compound; space group; functional; result
Ba4 In1 O1; Cmcm; rev-vdW-DF2; "volume of the unit cell 874.6 Å³; number of atoms in the cell 24; volume per atom 36.44 Å³"
Ba2 Ga4 Ge1 Pd3; P4̄m2; r²SCAN; volume of the unit cell (10 atoms) 215.3 Å³
In2AlGa2P4As; Cm; PBEsol; "volume of the unit cell 452.4 Å³; number of atoms in the cell 20"
Al3 As1 P2; P3m1; PBEsol; "volume of the unit cell 127.5 Å³; number of formula units Z 1; volume per atom 21.25 Å³"
Bi1 Cd1 F6 Li1; P3; r2SCAN+D3(BJ)+SOC; volume of the unit cell (Z = 1) 105.5 Å³
Al4 Ni1 Sr1; Cmcm; r²SCAN; "volume of the unit cell 445.9 Å³; number of formula units Z 4; volume per atom 18.58 Å³"
Cr3 Sn1; Pm3̄n; HSE06; volume of the unit cell (8 atoms) 105.3 Å³
F6 Ge1 Mg1; P3̄1c; r²SCAN; "volume of the unit cell (Z = 2) 180.0 Å³; volume per atom 11.25 Å³"
zinc blende GaSb; F4̄3m; LAK; "volume of the unit cell 245.2 Å³; number of atoms in the cell 8"
Ga2 O4 V1; Imma; r2SCAN+U+rVV10; "volume of the unit cell 290.1 Å³; number of formula units Z 4; volume per atom 10.36 Å³"
ordered In₀.₅Ga₀.₅Se; R3m; LDA; volume of the unit cell (hexagonal axes, 12 atoms) 310.3 Å³
Ni1 Ru1 Si1; F4̄3m; SevenNet-l3i5 (machine-learned potential); "volume of the unit cell 163.9 Å³; number of formula units Z 4"
Ag4 C1 Ge1 S6; Cm; r²SCAN; volume of the unit cell (Z = 2) 540.3 Å³
TcClF3; P-1; r2SCAN+rVV10; "volume of the unit cell 163.0 Å³; number of atoms in the cell 10"
Cu4 Li1 Nb1; F4̄3m; HSE06; "volume of the unit cell (24 atoms) 322.2 Å³; volume per atom 13.43 Å³"
Al3 Co2 Ni1; Cmmm; HSE06; "volume of the unit cell 140.2 Å³; number of atoms in the cell 12"
MnGaB; Imma; r²SCAN; "volume of the unit cell 1816 Å³; number of formula units Z 52"
Hg1 Pd5 Se1; P4/mmm; r²SCAN; "volume of the unit cell 116.0 Å³; number of atoms in the cell 7"
Ba3 O9 V2 Zr1; C2; r2SCAN+U; "volume of the unit cell 398.4 Å³; number of formula units Z 2; volume per atom 13.28 Å³"
TiPtZn; P4/nmm; r2SCAN+SOC; "volume of the unit cell 93.79 Å³; number of atoms in the cell 6"
Y2Sc3Al2InN8; Pmm2; r²SCAN; "volume of the unit cell (16 atoms) 187.2 Å³; volume per atom 11.70 Å³"
Cd2 S3 Se1 Zn2; Fmm2; PBE; "volume of the unit cell 762.6 Å³; number of formula units Z 4"
Cu1 Ga1 Zn2; P6₃/mmc; SOGGA; "volume of the unit cell 112.8 Å³; number of formula units Z 2"
Cu1 Nb1 Ru2; Fm3̄m; r2SCAN-L; "volume of the unit cell (16 atoms) 230.4 Å³; volume per atom 14.40 Å³"